{"compound": "BeS", "space_group": "Fm-3m", "method": "PET-OMAD-S+D3(BJ) (machine-learned potential)", "volume of the unit cell (8 atoms) [Å³]": 94.16}
{"compound": "CaS2", "space_group": "Immm", "method": "HSE06", "volume of the unit cell (Z = 2) [Å³]": 141.1}
{"compound": "Mg5Te4S", "space_group": "I-4", "method": "r2SCAN+rVV10", "volume of the unit cell [Å³]": 617.2, "number of formula units Z": 2}
{"compound": "Ti5C4N", "space_group": "Immm", "method": "MACE-MPA-0 (machine-learned potential)", "volume of the unit cell [Å³]": 201.1, "number of formula units Z": 2, "volume per atom [Å³]": 10.05}
{"compound": "In3PSbAs", "space_group": "Pmm2", "method": "PBEsol", "volume of the unit cell (Z = 2) [Å³]": 350.3, "volume per atom [Å³]": 29.19}
{"compound": "ZrPt2Ba3O9", "space_group": "P63/mmc", "method": "r2SCAN", "volume of the unit cell [Å³]": 429.6, "number of formula units Z": 2}
{"compound": "KSrZrNbO6", "space_group": "F-43m", "method": "r2SCAN", "volume of the unit cell [Å³]": 542.1, "number of formula units Z": 4}
{"compound": "YbMo6S8", "space_group": "P-1", "method": "r2SCAN", "volume of the unit cell [Å³]": 299.7, "number of formula units Z": 1}
{"compound": "CrMoB", "space_group": "Fmmm", "method": "PBEsol", "volume of the unit cell (Z = 8) [Å³]": 256.3}
{"compound": "In2Si5", "space_group": "R-3m", "method": "PET-OMat-S (machine-learned potential)", "volume of the unit cell (hexagonal axes) [Å³]": 418.8, "number of formula units Z": 3}
{"compound": "ZnBi2B2O7", "space_group": "Pba2", "method": "HSE06", "volume of the unit cell [Å³]": 587.5, "number of atoms in the cell": 48}
{"compound": "Zn4PbS5", "space_group": "R3m", "method": "PW91", "volume of the unit cell (hexagonal axes, Z = 3) [Å³]": 686.8, "volume per atom [Å³]": 22.89}
{"compound": "CuIn", "space_group": "P63/mmc", "method": "HSE06", "volume of the unit cell [Å³]": 76.89, "number of formula units Z": 2}
{"compound": "Na2KSbO4", "space_group": "I-42m", "method": "LAK", "volume of the unit cell [Å³]": 257.0, "number of formula units Z": 2}
{"compound": "ZrSn3Se8", "space_group": "P-3m1", "method": "r2SCAN+rVV10", "volume of the unit cell (12 atoms) [Å³]": 313.8, "volume per atom [Å³]": 26.15}
{"compound": "B2 TiNi", "space_group": "Pm-3m", "method": "HSE06", "volume of the unit cell (2 atoms) [Å³]": 27.62}
{"compound": "ordered Sr0.5Ca0.5InAlTe2.5Se1.5", "space_group": "P1", "method": "PBEsol", "volume of the unit cell (14 atoms) [Å³]": 430.4, "volume per atom [Å³]": 30.75}
{"compound": "Ca3Sr2BaO6", "space_group": "C2", "method": "HSE06", "volume of the unit cell (Z = 2) [Å³]": 460.8, "volume per atom [Å³]": 19.20}
{"compound": "WNi3In2", "space_group": "P4/mmm", "method": "HSE06", "volume of the unit cell [Å³]": 85.98, "number of atoms in the cell": 6}
{"compound": "V6B3C", "space_group": "C2/m", "method": "r2SCAN", "volume of the unit cell (Z = 2) [Å³]": 205.4}
{"compound": "InBiSe", "space_group": "Pnma", "method": "r2SCAN+rVV10", "volume of the unit cell [Å³]": 367.9, "number of formula units Z": 4}
{"compound": "Ni6HgIn", "space_group": "P-6m2", "method": "r2SCAN+rVV10", "volume of the unit cell [Å³]": 100.9, "number of formula units Z": 1, "volume per atom [Å³]": 12.61}
{"compound": "GaHf2O4", "space_group": "Pm", "method": "r2SCAN", "volume of the unit cell (Z = 11) [Å³]": 1046}
{"compound": "Ni5AsTe2", "space_group": "I4/mmm", "method": "rVV10", "volume of the unit cell [Å³]": 272.2, "number of formula units Z": 2}